{"formula": "TiNb₂Pd₈", "sg": "No. 12", "xc": "DFT-r2SCAN", "distance to the convex hull [meV atom⁻¹]": 83, "cohesive energy E_c [eV/atom]": 5.01, "density of states at the Fermi level [per eV per atom]": 0.57, "unrenormalised electronic heat capacity coefficient [mJ/(mol K²)]": 14.7, "density ρ [g/cm³]": 10.63}
{"formula": "Th₂SbN₂", "sg": "No. 139", "xc": "DFT-r2SCAN", "distance to the convex hull [meV atom⁻¹]": 0.0, "cohesive energy E_c [eV/atom]": 6.55, "density of states at the Fermi level [per eV per atom]": 0.18, "unrenormalised electronic heat capacity coefficient [mJ/(mol K²)]": 2.05, "density ρ [g/cm³]": 8.94, "spin-orbit-corrected formation energy per atom [eV/atom]": -1.756, "measured": "density = 9.17 g/cm³ ((Na0.25Bi0.75)2O2Cl type, X-ray density)"}
{"formula": "HfPdZn", "sg": "No. 63", "xc": "DFT-r2SCAN", "distance to the convex hull [meV atom⁻¹]": 0.0, "cohesive energy E_c [eV/atom]": 4.56, "density of states at the Fermi level [per eV per atom]": 0.46, "unrenormalised electronic heat capacity coefficient [mJ/(mol K²)]": 3.21, "density ρ [g/cm³]": 11.48, "spin-orbit-corrected formation energy per atom [eV/atom]": -0.585}
{"formula": "CsRbPd₂O₄", "sg": "No. 38", "xc": "DFT-r2SCAN", "distance to the convex hull [meV atom⁻¹]": 51, "cohesive energy E_c [eV/atom]": 3.58, "density of states at the Fermi level [per eV per atom]": 0.15, "unrenormalised electronic heat capacity coefficient [mJ/(mol K²)]": 2.88, "density ρ [g/cm³]": 4.51}
{"formula": "TaZn₂", "sg": "No. 227", "xc": "DFT-r2SCAN", "distance to the convex hull [meV atom⁻¹]": 0.0, "cohesive energy E_c [eV/atom]": 3.79, "density of states at the Fermi level [per eV per atom]": 0.38, "unrenormalised electronic heat capacity coefficient [mJ/(mol K²)]": 2.67, "density ρ [g/cm³]": 11.87, "spin-orbit-corrected formation energy per atom [eV/atom]": -0.158}
{"formula": "WSi", "sg": "No. 129", "xc": "DFT-r2SCAN", "distance to the convex hull [meV atom⁻¹]": 6, "cohesive energy E_c [eV/atom]": 6.55, "density of states at the Fermi level [per eV per atom]": 0.19, "unrenormalised electronic heat capacity coefficient [mJ/(mol K²)]": 0.90, "density ρ [g/cm³]": 12.58, "spin-orbit-corrected formation energy per atom [eV/atom]": -0.213}
{"formula": "ZrNi₂Ga₃", "sg": "No. 191", "xc": "DFT-r2SCAN", "distance to the convex hull [meV atom⁻¹]": 54, "cohesive energy E_c [eV/atom]": 4.43, "density of states at the Fermi level [per eV per atom]": 0.36, "unrenormalised electronic heat capacity coefficient [mJ/(mol K²)]": 5.16, "density ρ [g/cm³]": 8.05}
{"formula": "Y₃Zn₂In₄", "sg": "No. 12", "xc": "DFT-r2SCAN", "distance to the convex hull [meV atom⁻¹]": 42, "cohesive energy E_c [eV/atom]": 3.32, "density of states at the Fermi level [per eV per atom]": 0.48, "unrenormalised electronic heat capacity coefficient [mJ/(mol K²)]": 10.08, "density ρ [g/cm³]": 6.75}